Fe(SO₄)₂ (#1) by r²SCAN+U => B/G ratio 1.48, P-wave velocity V_P 4.63 km s⁻¹, transverse sound velocity 2.76 km s⁻¹, average acoustic velocity 3.06 km s⁻¹, Debye temperature (Θ_D) 384 K, glass limit of κ_lat 1.0 W m-1 K-1
CaIn₂SnO₆ (#146) by PET-OMat-S (machine-learned potential) => lowest zone-center optical phonon frequency (negative if imaginary) 124.9 cm^-1
Mg₂Al₂Se₃Te₂ (#164), neutral Te vacancy, 63-atom cell, from the pure elements by rVV10 => defect formation enthalpy ΔH_f 2.8 eV
CaGd₄O₇ (#2) by r²SCAN => E_form -3.6 eV atom⁻¹
Heusler HfPd₂Sn (#225), -1.6% biaxial strain in the (001) plane by HSE06 => lowest zone-center optical phonon frequency (negative if imaginary) 94.88 cm^-1
MgSe₂ (#58), temperature: 300 by r²SCAN => κ_L along the highest-κ direction at 300 K (r2SCAN, BTE) 8.88 W m-1 K-1, κ_L (avg., isotopically pure, 300 K, r2SCAN-BTE) 7.14 W m-1 K-1, fractional four-phonon contribution to the inverse lifetime of heat-carrying phonons at 300 K from Boltzmann transport theory at the r2SCAN level 11.3 %, Λ at κ_cum/κ_L = 0.5 (r2SCAN phonon BTE, 300 K) 27.9 nm, phononic thermal conductivity κ_ph parallel to the crystallographic a axis at 300 K from the BTE at the r2SCAN level 6.32 W m-1 K-1, κ_lat,b (300 K, BTE, r2SCAN) 5.26 W m-1 K-1
CoSc₂HfO₆ (#73) by r²SCAN+U+rVV10 (remark: the magnetic order is undecided) => site magnetic moment (max.) 2.63 μ_B, magnetic polarization J 0.00 T, min(E_non-FM) − E_FM -1 meV per magnetic atom
HfZrBiSb (#187) by r²SCAN+rVV10 => CIELAB lightness L* 73, color coordinate a* 3, b* value 0.00, CIELAB chroma 3
UO3 (Pm-3m) by r²SCAN+U => total magnetic moment per atom 0.0 Bohr magnetons per atom
LaBi₄AgS₈ (#160) by PET-OMat-S (machine-learned potential) => lowest zone-center optical phonon frequency (negative if imaginary) 33.96 cm^-1
K₂MgS₂ (#72) by HSE06 => theoretical minimum direct band gap 4.25 eV, theoretical fundamental gap including spin–orbit effects 3.98 eV
MgCdHgTe₃ (#44) by LDA (remark: doubtful: the cell isn't fully relaxed) => theoretical bandgap 0.6 eV
MgTiW(PO4)3 (Cc) by r²SCAN+U => magnitude of C_Q(Ti) 50.8 MHz, highest nuclear quadrupole resonance frequency of titanium 10.7 MHz, EFG V_zz (W) -24.2 ×10²¹ V/m², asymmetry parameter of the electric field gradient at W 0.88
Cs₂Mn₂Cl₇ (#65) by r²SCAN => T_N 194 K, magnetic ordering temperature in the mean-field approximation 494 K, width of the magnon spectrum 102 meV, maximum magnon velocity 17 km s⁻¹, smallest spin wave velocity 4.6 km s⁻¹
P42/mnm TiO2(100) on Fm-3m MgO(100) by r²SCAN+rVV10 => work per unit area to separate the interface into two free surfaces 0.91 J/m², shortest distance across the interface 2.00 angstrom, interfacial dipole shift 2.37 eV
CrPd₆Te₂ (#119) by r²SCAN => total magnetic moment per atom 0.0 Bohr magnetons per atom
Ca₂FeO₃Cl (#129) by HSE06 => total magnetic moment per atom 0.7 Bohr magnetons per atom
Li₂GeS₃ (#36) by r²SCAN => minimum Ge–S interatomic distance 2.16 angstrom, minimum Li–S interatomic distance 2.41 angstrom
rutile SnO2 (P42/mnm), Ba on Sn's site by DD-RSH-CAM (remark: further charges may be stable) => spectral width of the emission at T = 300 K (e⁻ capture, initial q = 0) 0.70 eV
BaCuCmTe₃ (#63) by r²SCAN+rVV10 => ε_5f − E_VBM (Cm, occupied states) -3.51 eV, number of 5s electrons per tellurium atom in filled states 1.7, normalized first moment of the occupied Te 5s projected density of states about the VBM -10.86 eV, number of 5p electrons per tellurium atom in filled states 4.8, normalized first moment of the occupied Te 5p projected density of states about the VBM -2.49 eV
CaTiSiO5 (C2/c), (110) surface, ending in O over CaSiO by r²SCAN => occupied surface-state level above the bulk VBM 0.84 eV, mean tensile surface stress (τ_11 + τ_22)/2 2.0 N/m
CuCo₂F₉ (#5) by HSE06 => theoretical bandgap 3.0 eV
Ta₃I₇ (#64) by r²SCAN+rVV10 => energy cost of exfoliation per unit area (ΔE_exf) 16.6 meV/Å², E_exfol/atom 79 meV atom⁻¹, ionisation energy I of the free-standing layer 5.17 eV, 1L electron affinity 4.15 eV
MnCr₂TiSe₆ (#146) by r²SCAN => local magnetic moment on Mn 4.17 μ_B, local magnetic moment on Ti 0.41 μ_B